Computed values

[r2SCAN+rVV10] Cl₈K₃Pu₂ (No. 65): energy above the convex hull = 45 meV atom⁻¹, E_coh = 3.95 eV/atom, total DOS at the Fermi energy = 0.69 per eV per atom, unrenormalised electronic heat capacity coefficient = 21.2 mJ/(mol K²), crystal density = 4.22 g/cm3, SOC-corrected formation energy = -2.320 eV/atom
[PET-MAD, harmonic, on a structure that the potential relaxed and DFT didn't] O₆Sc₂SiSr (No. 62): ω_upper/ω_lower of the lowest phonon gap (MLIP, 1 if none) = 1.3, MLIP zero-point energy E_ZPE = 74.3 meV atom⁻¹, harmonic lattice entropy at 298 K from ML force field phonons = 175 J/(mol K)
[r2SCAN] Ag₄F₃Se (No. 139): energy above the convex hull = 32 meV atom⁻¹, E_coh = 2.98 eV/atom, total DOS at the Fermi energy = 0.50 per eV per atom, unrenormalised electronic heat capacity coefficient = 9.36 mJ/(mol K²), crystal density = 7.29 g/cm3
[PBEsol+DMFT] As₂CaP₂Pd₂ (No. 71): γ = 1.925 mJ/(mol K²)
[r2SCAN] CoPdPt₄ (No. 123): energy above the convex hull = 29 meV atom⁻¹, E_coh = 5.34 eV/atom, total DOS at the Fermi energy = 1.07 per eV per atom, unrenormalised electronic heat capacity coefficient = 15.06 mJ/(mol K²), crystal density = 17.95 g/cm3, SOC-corrected formation energy = -0.074 eV/atom
[PBEsol+DMFT] HfFeP (Pnma): γ = 7.362 mJ/(mol K²)
[r2SCAN] TiNbMo6 (P4/mmm): energy above the convex hull = 25 meV atom⁻¹, E_coh = 5.72 eV/atom, total DOS at the Fermi energy = 0.57 per eV per atom, unrenormalised electronic heat capacity coefficient = 10.72 mJ/(mol K²), crystal density = 9.39 g/cm3
[r2SCAN] FO₃VZn (No. 11): phonon entropy S_ph(50 K) = 8.4 J/(mol K), phonon entropy S_ph(100 K) = 31.2 J/(mol K), phonon entropy S_ph(200 K) = 81.0 J/(mol K), phonon entropy S_ph(298 K) = 123.0 J/(mol K), phonon entropy S_ph(600 K) = 211.8 J/(mol K), phonon entropy S_ph(1000 K) = 284.4 J/(mol K)